DFT results

| compound | symmetry | theory | result |
|---|---|---|---|
| tetragonal Fe1 Pd6 Te1 | P4/mmm | DFT (r2SCAN) | unscreened Drude ħω_p 3.41 eV; lowest bare plasma energy over all polarisations 3.08 eV; plasmonic figure of merit −ε′/ε″ at 633 nm 0.25; solar-weighted absorptance of an optically thick sample 36 %; daylight transmission at 10 nm thickness 17 %; spectral width of the hyperbolic regime 0.00 eV |
| TaNb2Ir | P42/mmc | DFT (r2SCAN) | worst-axis ρ$_{0λ}$ 15.5 ×10⁻¹⁶ Ω m² |